## MoIr2Si3 in Pmc21
r2SCAN results
unscreened Drude plasma frequency ħω_p: 3.30 eV
lowest bare plasma energy over all polarisations: 1.93 eV
first (lowest) plasmon energy: 22.27 eV
percentage of solar radiation absorbed by an opaque slab: 50 %
T_lum (film thickness 10 nm): 34 %
width of the hyperbolic frequency range: 0.00 eV

## Ti₅Zn₃ in P4/mmm, tetragonal
r2SCAN results
unscreened Drude plasma frequency ħω_p: 3.34 eV
lowest bare plasma energy over all polarisations: 2.25 eV
first (lowest) plasmon energy: 15.45 eV
negative of the ratio of the real to the imaginary part of the permittivity at 633 nm: 0.05
percentage of solar radiation absorbed by an opaque slab: 43 %
T_lum (film thickness 10 nm): 21 %

## Hf₆ZnAl in P4/mmm, tetragonal
r2SCAN results
unscreened Drude plasma frequency ħω_p: 3.26 eV
first (lowest) plasmon energy: 17.13 eV
negative of the ratio of the real to the imaginary part of the permittivity at 633 nm: 0.11
percentage of solar radiation absorbed by an opaque slab: 38 %
T_lum (film thickness 10 nm): 19 %
width of the hyperbolic frequency range: 0.00 eV

## ScIrGa₄Al in P4/mmm, tetragonal
r2SCAN results
unscreened Drude plasma frequency ħω_p: 5.09 eV
lowest bare plasma energy over all polarisations: 4.35 eV
first (lowest) plasmon energy: 15.25 eV
negative of the ratio of the real to the imaginary part of the permittivity at 633 nm: 0.14
percentage of solar radiation absorbed by an opaque slab: 40 %
T_lum (film thickness 10 nm): 23 %

## Sr₂Au₃Zn₄In in P-4m2, tetragonal
r2SCAN results
unscreened Drude plasma frequency ħω_p: 5.14 eV
lowest bare plasma energy over all polarisations: 3.24 eV
first (lowest) plasmon energy: 9.89 eV
negative of the ratio of the real to the imaginary part of the permittivity at 633 nm: 1.0
percentage of solar radiation absorbed by an opaque slab: 28 %
T_lum (film thickness 10 nm): 30 %

## Hf4N3S in P63/mmc
r2SCAN results
unscreened Drude plasma frequency ħω_p: 4.55 eV
lowest bare plasma energy over all polarisations: 3.65 eV
first (lowest) plasmon energy: 19.50 eV
negative of the ratio of the real to the imaginary part of the permittivity at 633 nm: 0.43
percentage of solar radiation absorbed by an opaque slab: 31 %
T_lum (film thickness 10 nm): 18 %

## Sc6SbSe2S3 in C2/m
r2SCAN results
unscreened Drude plasma frequency ħω_p: 3.27 eV
lowest bare plasma energy over all polarisations: 2.49 eV
first (lowest) plasmon energy: 18.53 eV
negative of the ratio of the real to the imaginary part of the permittivity at 633 nm: 0.22
percentage of solar radiation absorbed by an opaque slab: 50 %
T_lum (film thickness 10 nm): 52 %

## Er₂Mo₃Si₄ in P2₁/c, monoclinic
r2SCAN results
unscreened Drude plasma frequency ħω_p: 1.56 eV
lowest bare plasma energy over all polarisations: 1.44 eV
first (lowest) plasmon energy: 19.11 eV
percentage of solar radiation absorbed by an opaque slab: 48 %
T_lum (film thickness 10 nm): 24 %
width of the hyperbolic frequency range: 0.00 eV

## Au₂SbTe in R-3m, rhombohedral
r2SCAN results
unscreened Drude plasma frequency ħω_p: 8.26 eV
lowest bare plasma energy over all polarisations: 8.12 eV
first (lowest) plasmon energy: 7.39 eV
negative of the ratio of the real to the imaginary part of the permittivity at 633 nm: 1.2
percentage of solar radiation absorbed by an opaque slab: 20 %
T_lum (film thickness 10 nm): 23 %

## ScTaRu₂ in Pmma, orthorhombic
r2SCAN results
unscreened Drude plasma frequency ħω_p: 3.93 eV
lowest bare plasma energy over all polarisations: 3.44 eV
first (lowest) plasmon energy: 12.48 eV
percentage of solar radiation absorbed by an opaque slab: 46 %
T_lum (film thickness 10 nm): 17 %
width of the hyperbolic frequency range: 0.00 eV

## Hf₂Rh in I4/mmm, tetragonal
r2SCAN results
unscreened Drude plasma frequency ħω_p: 4.43 eV
lowest bare plasma energy over all polarisations: 3.95 eV
first (lowest) plasmon energy: 9.69 eV
percentage of solar radiation absorbed by an opaque slab: 43 %
T_lum (film thickness 10 nm): 18 %
width of the hyperbolic frequency range: 0.00 eV

## BaZn₁₁Al in C2/m, monoclinic
r2SCAN results
unscreened Drude plasma frequency ħω_p: 5.20 eV
lowest bare plasma energy over all polarisations: 4.42 eV
first (lowest) plasmon energy: 11.63 eV
negative of the ratio of the real to the imaginary part of the permittivity at 633 nm: 0.60
percentage of solar radiation absorbed by an opaque slab: 25 %
T_lum (film thickness 10 nm): 10 %

## Y₂Cu₁₅Al₂ in R-3m, rhombohedral
r2SCAN results
unscreened Drude plasma frequency ħω_p: 4.79 eV
lowest bare plasma energy over all polarisations: 4.67 eV
first (lowest) plasmon energy: 12.53 eV
negative of the ratio of the real to the imaginary part of the permittivity at 633 nm: 0.97
percentage of solar radiation absorbed by an opaque slab: 25 %
T_lum (film thickness 10 nm): 33 %

## Mg₂Au₃Al₂ in C2/m, monoclinic
r2SCAN results
unscreened Drude plasma frequency ħω_p: 7.10 eV
lowest bare plasma energy over all polarisations: 6.89 eV
first (lowest) plasmon energy: 10.55 eV
negative of the ratio of the real to the imaginary part of the permittivity at 633 nm: 0.86
percentage of solar radiation absorbed by an opaque slab: 25 %
T_lum (film thickness 10 nm): 25 %

## VMoB₂ in Pmc2₁, orthorhombic
r2SCAN results
unscreened Drude plasma frequency ħω_p: 5.17 eV
lowest bare plasma energy over all polarisations: 4.76 eV
negative of the ratio of the real to the imaginary part of the permittivity at 633 nm: 0.07
percentage of solar radiation absorbed by an opaque slab: 40 %
T_lum (film thickness 10 nm): 24 %
width of the hyperbolic frequency range: 0.00 eV

## Ta2RhPt in P4/mmm
r2SCAN results
unscreened Drude plasma frequency ħω_p: 6.91 eV
lowest bare plasma energy over all polarisations: 6.85 eV
first (lowest) plasmon energy: 14.15 eV
percentage of solar radiation absorbed by an opaque slab: 37 %
T_lum (film thickness 10 nm): 14 %
width of the hyperbolic frequency range: 0.00 eV